Calculated properties

When Ca2CdAs2 in Cmc21 is calculated with r²SCAN+rVV10 shifted to the HSE06 gap, the refractive index at long wavelengths is 3.04, the electronic permittivity is 9.22, the refractive index at 589 nm is 3.69, the birefringence at long wavelengths is 0.119, the birefringence at 589 nm is 0.343 and the onset of direct absorption at 1 per μm is 1.77 eV.

When Si(NH3)2F4·2NH3 in Cmce is calculated with r²SCAN+rVV10 shifted to the HSE06 gap, the refractive index at long wavelengths is 1.42, the electronic permittivity is 2.02, the refractive index at 589 nm is 1.43, the birefringence at long wavelengths is 0.024, the birefringence at 589 nm is 0.026 and the Abbe number is 90.

When Fe4O2(O3)(AsO4)3(O2)2 in Cmm2 is calculated with r²SCAN+U shifted to the HSE06 gap, the refractive index at long wavelengths is 1.62, the electronic permittivity is 2.61, the refractive index at 589 nm is 1.66, the birefringence at long wavelengths is 0.121, the birefringence at 589 nm is 0.155 and the Abbe number is 16.

When BaYMnS4 in P-1 is calculated with r²SCAN shifted to the HSE06 gap, the refractive index at long wavelengths is 2.60, the electronic permittivity is 6.76, the refractive index at 589 nm is 3.04, the birefringence at long wavelengths is 0.331, the birefringence at 589 nm is 1.111 and the onset of direct absorption at 1 per μm is 1.34 eV.

We ran r²SCAN+rVV10 shifted to the HSE06 gap on Cs2HfBi2 in Ibam and found that its refractive index at long wavelengths is 2.81, its electronic permittivity is 7.90, its refractive index at 589 nm is 2.90, its birefringence at long wavelengths is 0.871, its birefringence at 589 nm is 0.734 and its onset of direct absorption at 1 per μm is 0.93 eV.

We ran r²SCAN+rVV10 shifted to the HSE06 gap on Rb2K2ZnBi2 in R-3m and found that its refractive index at long wavelengths is 2.50, its electronic permittivity is 6.25, its refractive index at 589 nm is 3.28, its birefringence at long wavelengths is 0.628, its birefringence at 589 nm is 1.651 and its onset of direct absorption at 1 per μm is 1.59 eV.

We ran r²SCAN shifted to the HSE06 gap on Sr3Ti2O5F4 in I4/mmm and found that its refractive index at long wavelengths is 1.97, its electronic permittivity is 3.88, its refractive index at 589 nm is 2.03, its birefringence at long wavelengths is 0.155, its birefringence at 589 nm is 0.189 and its Abbe number is 21.

We ran r²SCAN+rVV10 shifted to the HSE06 gap on ordered CaTe0.8S0.2 in Immm and found that its refractive index at long wavelengths is 2.39, its electronic permittivity is 5.73, its refractive index at 589 nm is 2.56, its birefringence at long wavelengths is 0.009, its birefringence at 589 nm is 0.012 and its onset of direct absorption at 1 per μm is 3.25 eV.

In the lab, TlMnCl3 (Pm-3m) shows a refractive index of 1.9527 (G0, cubic perovskite, at 546.1 nm, 337 K). When cubic perovskite thallium manganese trichloride is calculated with r²SCAN+U+rVV10 shifted to the HSE06 gap, the refractive index at long wavelengths is 1.97, the electronic permittivity is 3.87, the refractive index at 589 nm is 2.01, the Abbe number is 29, the onset of direct absorption at 1 per μm is 5.21 eV and the calculated onset above band gap is 0.28 eV.

When DyPS4 in I41/acd is calculated with r²SCAN shifted to the HSE06 gap, the refractive index at long wavelengths is 2.36, the electronic permittivity is 5.58, the refractive index at 589 nm is 2.47, the birefringence at long wavelengths is 0.050, the birefringence at 589 nm is 0.057 and the Abbe number is 17.

When NaScVCl6 in P-31c is calculated with r²SCAN+U shifted to the HSE06 gap, the refractive index at long wavelengths is 1.77, the electronic permittivity is 3.15, the refractive index at 589 nm is 1.81, the birefringence at long wavelengths is 0.042, the birefringence at 589 nm is 0.054 and the Abbe number is 25.

When Na4Ni5O10 in P-1 is calculated with r²SCAN+U shifted to the HSE06 gap, the refractive index at long wavelengths is 2.41, the electronic permittivity is 5.80, the refractive index at 589 nm is 2.92, the birefringence at long wavelengths is 0.488, the birefringence at 589 nm is 0.879 and the onset of direct absorption at 1 per μm is 2.05 eV.

We ran r²SCAN+rVV10 shifted to the HSE06 gap on KLiUTe3 in Cmcm and found that its refractive index at long wavelengths is 2.55, its electronic permittivity is 6.49, its refractive index at 589 nm is 3.26, its birefringence at long wavelengths is 0.262, its birefringence at 589 nm is 1.237 and its onset of direct absorption at 1 per μm is 1.98 eV.

When Li6Sn2O7 in P-1 is calculated with r²SCAN shifted to the HSE06 gap, the refractive index at long wavelengths is 1.75, the electronic permittivity is 3.07, the refractive index at 589 nm is 1.78, the birefringence at long wavelengths is 0.032, the birefringence at 589 nm is 0.035 and the Abbe number is 42.

When MnTiF6·6H2O in R-3 is calculated with r²SCAN+U+rVV10 shifted to the HSE06 gap, the refractive index at long wavelengths is 1.46, the electronic permittivity is 2.14, the refractive index at 589 nm is 1.48, the birefringence at long wavelengths is 0.013, the birefringence at 589 nm is 0.012 and the Abbe number is 39.

We ran r²SCAN+rVV10 shifted to the HSE06 gap on KGdCdTe3 in Cmcm and found that its refractive index at long wavelengths is 2.59, its electronic permittivity is 6.70, its refractive index at 589 nm is 2.90, its birefringence at long wavelengths is 0.115, its birefringence at 589 nm is 0.218 and its onset of direct absorption at 1 per μm is 2.45 eV.

When C10H10CuN4O6 in P21/c is calculated with r²SCAN+rVV10 shifted to the HSE06 gap, the refractive index at long wavelengths is 1.75, the electronic permittivity is 3.06, the refractive index at 589 nm is 1.78, the birefringence at long wavelengths is 0.350, the birefringence at 589 nm is 0.371 and the Abbe number is 31.

When K2AuAlCl6 in C2 is calculated with r²SCAN+rVV10 shifted to the HSE06 gap, the refractive index at long wavelengths is 1.63, the electronic permittivity is 2.66, the refractive index at 589 nm is 1.65, the birefringence at long wavelengths is 0.089, the birefringence at 589 nm is 0.095 and the Abbe number is 44.

When CsTa(AsO4)2 in C2/m is calculated with r²SCAN shifted to the HSE06 gap, the refractive index at long wavelengths is 1.71, the electronic permittivity is 2.93, the refractive index at 589 nm is 1.74, the birefringence at long wavelengths is 0.032, the birefringence at 589 nm is 0.033 and the Abbe number is 38.

We ran r²SCAN+U shifted to the HSE06 gap on Rb2MoF6 in P-3m1 and found that its refractive index at long wavelengths is 1.56, its electronic permittivity is 2.43, its refractive index at 589 nm is 1.58, its birefringence at long wavelengths is 0.023, its birefringence at 589 nm is 0.029 and its onset of direct absorption at 1 per μm is 5.41 eV.

We ran r²SCAN+rVV10 shifted to the HSE06 gap on TlAgCeBr6 in P-31c and found that its refractive index at long wavelengths is 2.19, its electronic permittivity is 4.79, its refractive index at 589 nm is 1.92, its birefringence at long wavelengths is 0.059, its birefringence at 589 nm is 0.047 and its onset of direct absorption at 1 per μm is 1.61 eV.

When sulvanite Cu3NbTe4 is calculated with r²SCAN+rVV10 shifted to the HSE06 gap, the refractive index at long wavelengths is 3.15, the electronic permittivity is 9.93, the refractive index at 589 nm is 4.13, the onset of direct absorption at 1 per μm is 2.09 eV, the calculated onset above band gap is 0.57 eV and the onset of direct absorption at 10 per μm is 2.32 eV.

When RbLi2Ga2(BO3)3 in P2/c is calculated with r²SCAN shifted to the HSE06 gap, the refractive index at long wavelengths is 1.61, the electronic permittivity is 2.58, the refractive index at 589 nm is 1.62, the birefringence at long wavelengths is 0.070, the birefringence at 589 nm is 0.072 and the Abbe number is 68.

When TiFe4Si3 in P4/mmm is calculated with r²SCAN shifted to the HSE06 gap, the refractive index at long wavelengths is 4.79, the electronic permittivity is 22.9, the refractive index at 589 nm is 4.99, the birefringence at long wavelengths is 0.390, the birefringence at 589 nm is 1.455 and the onset of direct absorption at 1 per μm is 1.13 eV.

When C6H5BKN3 in P-1 is calculated with r²SCAN+rVV10 shifted to the HSE06 gap, the refractive index at long wavelengths is 1.59, the electronic permittivity is 2.54, the refractive index at 589 nm is 1.61, the birefringence at long wavelengths is 0.124, the birefringence at 589 nm is 0.136 and the Abbe number is 40.

When K2Zn2Be2Si3O11 in Imma is calculated with r²SCAN shifted to the HSE06 gap, the refractive index at long wavelengths is 1.61, the electronic permittivity is 2.61, the refractive index at 589 nm is 1.63, the birefringence at long wavelengths is 0.016, the birefringence at 589 nm is 0.017 and the Abbe number is 68.

We ran r²SCAN+U shifted to the HSE06 gap on Pr2NiZrO6 in P21/c and found that its refractive index at long wavelengths is 2.08, its electronic permittivity is 4.35, its refractive index at 589 nm is 2.13, its birefringence at long wavelengths is 0.041, its birefringence at 589 nm is 0.045 and its Abbe number is 38.

We ran r²SCAN+rVV10 shifted to the HSE06 gap on Tl2MgGeCl6 in R-3 and found that its refractive index at long wavelengths is 2.05, its electronic permittivity is 4.19, its refractive index at 589 nm is 2.12, its birefringence at long wavelengths is 0.028, its birefringence at 589 nm is 0.030 and its Abbe number is 21.

We ran r²SCAN+rVV10 shifted to the HSE06 gap on nickel hexathiohypodiphosphate (NiPS3) in R-3 and found that its refractive index at long wavelengths is 2.64, its electronic permittivity is 6.99, its refractive index at 589 nm is 2.86, its birefringence at long wavelengths is 0.490, its birefringence at 589 nm is 0.643 and its Abbe number is 8.2.

We ran r²SCAN shifted to the HSE06 gap on CaEuNBr in R3m and found that its refractive index at long wavelengths is 2.54, its electronic permittivity is 6.47, its refractive index at 589 nm is 2.54, its birefringence at long wavelengths is 0.252, its birefringence at 589 nm is 0.070 and its onset of direct absorption at 1 per μm is 1.52 eV.

We ran r²SCAN shifted to the HSE06 gap on FrZnF4 in I4/mcm and found that its refractive index at long wavelengths is 2.12, its electronic permittivity is 4.48, its refractive index at 589 nm is 3.66, its birefringence at long wavelengths is 0.021, its birefringence at 589 nm is 0.218 and its onset of direct absorption at 1 per μm is 1.92 eV.

When PaP2S6 in P42/m is calculated with r²SCAN+rVV10 shifted to the HSE06 gap, the refractive index at long wavelengths is 2.24, the electronic permittivity is 5.00, the refractive index at 589 nm is 2.36, the birefringence at long wavelengths is 0.159, the birefringence at 589 nm is 0.148 and the onset of direct absorption at 1 per μm is 2.34 eV.